AlGa5As6 (P31m) by GFN1-xTB (tight binding) → volume of the unit cell 283.4 Å³, number of atoms in the cell 12
monoclinic B$_{8}$Na$_{2}$O$_{13}$ (P2$_{1}$/c, #14) by r²SCAN+D3 → unit cell volume (92 atoms) 938.4 Å³
monoclinic AgAu$_{3}$Ca$_{2}$Ge$_{2}$S$_{8}$ (P2, #3) by PET-OMAD-S (machine-learned potential) → cell volume V (16 atoms) 355.5 Å³, volume per atom 22.22 Å³
orthorhombic RuV$_{6}$W (Amm2, #38) by DFT (r2SCAN) → unit cell volume (16 atoms) 216.2 Å³
rhombohedral F$_{3}$Na$_{3}$O$_{3}$W (R3, #146) by DFT (PBEsol) → volume of the conventional unit cell (hexagonal axes) 403.4 Å³, number of atoms in the cell 30, volume per atom 13.45 Å³
tetragonal Mo$_{4}$N$_{3}$ (I4/mmm, #139) by DFT (PBEsol) → conventional cell volume (Z = 2) 150.1 Å³
TiW6 (Fmmm) by DFT (PBE) → cell volume V 452.5 Å³, number of formula units Z 4
tetragonal Mg$_{3}$STe$_{2}$ (I$\bar{4}$m2, #119) by DFT (PBEsol) → unit cell volume 351.2 Å³, number of formula units Z 2
monoclinic BiGa$_{2}$N$_{12}$Sc$_{8}$Y (C2/m, #12) by DFT (r2SCAN) → volume of the unit cell 570.6 Å³, number of atoms in the cell 48
Cd4S3Se (P3m1) by r²SCAN+D3(BJ)-ATM → cell volume V (8 atoms) 207.3 Å³
cubic AlGaNi (F$\bar{4}$3m, #216) by DFT (LDA) → unit cell volume (Z = 4) 171.8 Å³
monoclinic CaPaTe$_{4}$Tl$_{2}$ (P2/m, #10) by r²SCAN+rVV10 → unit cell volume 280.4 Å³, number of atoms in the cell 8
orthorhombic Ir$_{2}$Ru (Immm, #71) by DFT (r2SCAN) → unit cell volume (Z = 2) 83.77 Å³
Ga4PAsBiSb (Pm) by DFT (PBEsol) → cell volume V (Z = 1) 203.8 Å³
monoclinic Ge$_{2}$H$_{8}$NO$_{2}$P (P2$_{1}$/c, #14) by r²SCAN+D3(BJ) → volume of the conventional unit cell (56 atoms) 659.3 Å³, volume per atom 11.77 Å³
Zn2BeCd3Se6 (P3m1) by hybrid DFT (HSE06) → cell volume (12 atoms) 299.4 Å³
monoclinic CrGa$_{3}$Te$_{6}$ (P2$_{1}$/m, #11) by r²SCAN+rVV10 → unit cell volume (20 atoms) 606.0 Å³
tetragonal At$_{6}$Rb$_{2}$Te (I4/m, #87) by hybrid DFT (HSE06) → volume of the conventional unit cell 872.0 Å³, number of atoms in the cell 18, volume per atom 48.45 Å³
monoclinic Ca$_{2}$NiO$_{6}$Te (P2$_{1}$/c, #14) by r²SCAN+U → conventional cell volume 232.4 Å³, number of atoms in the cell 20, volume per atom 11.62 Å³
tetragonal In$_{2}$O$_{6}$Sr$_{3}$ (I4/mmm, #139) by SevenNet-0 (machine-learned potential) → volume of the conventional unit cell (22 atoms) 358.7 Å³
triclinic Ag$_{2}$SeSiSrTe$_{3}$ (P1, #1) by SG4 → cell volume V (8 atoms) 220.1 Å³
orthorhombic O$_{4}$PtRu (Cmmm, #65) by vdW-DF → cell volume V 136.3 Å³, number of formula units Z 2, volume per atom 11.36 Å³
orthorhombic SeTi$_{3}$ (Cmcm, #63) by r²SCAN+D3(BJ)-ATM → volume of the unit cell 257.0 Å³, number of atoms in the cell 16
monoclinic C$_{12}$Fe$_{5}$Ho$_{6}$Tb$_{2}$ (C2/m, #12) by DFT (PBE) → volume of the unit cell 706.0 Å³, number of atoms in the cell 50
tetragonal AlMgSbTe$_{4}$ (I$\bar{4}$, #82) by hybrid DFT (HSE06) → cell volume V 493.1 Å³, number of atoms in the cell 14, volume per atom 35.22 Å³
monoclinic Br$_{6}$Hg$_{3}$Te$_{2}$Zr (C2/m, #12) by r²SCAN+rVV10 → conventional cell volume 781.0 Å³, number of formula units Z 2, volume per atom 32.54 Å³
monoclinic CaPSr (P2/m, #10) by rVV10 → volume of the conventional unit cell 226.9 Å³, number of atoms in the cell 6
SrSiF6 (R-3) by DFT (r2SCAN) → unit cell volume (hexagonal axes) 329.5 Å³, number of formula units Z 3
cubic ordered Sr$_{0.25}$Ca$_{0.75}$O (Pm$\bar{3}$m, #221) by PBEsol+D3(BJ) → unit cell volume (8 atoms) 112.4 Å³, volume per atom 14.05 Å³
monoclinic As$_{2}$BaP (C2/m, #12) by r²SCAN+rVV10 → cell volume V 426.7 Å³, number of formula units Z 4, volume per atom 26.67 Å³
Mg5ZnO6 (C2/m) by DFT (r2SCAN) → volume of the unit cell (Z = 2) 223.4 Å³
stannite-type Cu$_{2}$GeSe$_{4}$Zn by DFT (PBEsol) → cell volume 344.0 Å³, number of formula units Z 2